Calculated properties

Ta2NbRe (110) surface (Fm-3m, cubic) / r2SCAN meta-GGA / γ_surf: 2.80 J m⁻²
Ag2FeF6 (C2/m), (001) surface, ending in half a plane of Ag over 3 F / r2SCAN meta-GGA / γ_surf: 0.48 J m⁻²
Si4TeS (P21/m), (100) surface / r²SCAN+rVV10 / γ_surf: 0.19 J m⁻²
MnP-type RhGe (011) surface, top layer Ge, then Rh / r2SCAN meta-GGA / γ_surf: 1.34 J m⁻²
C8H10BaN2O7 (C2/c), (110) surface, ending in H over BaHO / r²SCAN+rVV10 / γ_surf: 0.63 J m⁻²
Bi2SeS2 (101) surface (Immm, orthorhombic), top layer a half-occupied layer of Se, then S / r²SCAN+rVV10 / γ_surf: 0.46 J m⁻²
SrCaMnO4 (110) surface (I4mm, tetragonal) / r2SCAN meta-GGA / γ_surf: 1.11 J m⁻²
anti-Ruddlesden-Popper Ba4Sb2O (001) surface (I4/mmm, tetragonal) / r2SCAN meta-GGA / γ_surf: 0.33 J m⁻²